With DFT-r2SCAN, we obtain for Co2Cu3NiAl6 (space group Pm) (+1.5% uniaxial strain along [001]) a calculated band-gap energy of 0.00 eV.
Calculations on monoclinic Nb3CoBi (space group P21/m) with DFT-r2SCAN yield a calculated band-gap energy of 0.00 eV.
With DFT-r2SCAN, we obtain for Mn5Fe2 (space group C2/c) a calculated band-gap energy of 0.00 eV.
With DFT-r2SCAN, we obtain for Tm2Mo3Si4 (space group P21/c) (remark: 4f levels left out) a calculated band-gap energy of 0.00 eV.
Calculations on orthorhombic ZnSiO3 (space group Cmme) with DFT-HSE06 yield a calculated band-gap energy of 5.39 eV.
Calculations on trigonal K2Ba3Ta2W2O15 (space group P-3m1) with DFT-r2SCAN yield a calculated band-gap energy of 3.17 eV.
With DFT-HSE06, we obtain for rhombohedral Ca2ErUO6 (space group R3) (remark: 4f levels left out) a calculated band-gap energy of 4.06 eV.
With DFT-HSE06, we obtain for a random solid solution of Bi1.917Cr0.083S3 (space group P1) (remark: The cell didn't keep the structure that is given, since its atoms moved up to 1.2 Å from their sites, so its values are those of a distorted form) a calculated band-gap energy of 1.93 eV.